First-principles data

With rigid-ion Morse (force field), we obtain for polar orthorhombic ZrO<sub>2</sub> a conventional cell volume of 137.0 Å³, a number of formula units Z of 4 and a volume per atom of 11.41 Å³.

With DFT-r2SCAN, we obtain for monoclinic BeCu<sub>3</sub>Se<sub>2</sub>Te<sub>2</sub> (C2, No. 5) a conventional cell volume of 347.9 Å³, a number of atoms in the cell of 16 and a volume per atom of 21.74 Å³.